r²SCAN+SOC predicts that Ti4RhCu [No. 65] has a unit-cell volume of 182.6 Å³ and a number of atoms in the cell of 12.

MACE-MPA-0 (machine-learned potential) gives Y2Si3N4O3 [No. 113] a unit-cell volume (24 atoms) of 287.9 Å³.

r2SCAN predicts that Li5RhO4 [No. 12] has a unit-cell volume (Z = 2) of 198.4 Å³.

r²SCAN+rVV10 predicts that Ta2IrTe6 [No. 12] has a unit-cell volume (Z = 2) of 479.3 Å³ and a volume per atom of 26.63 Å³.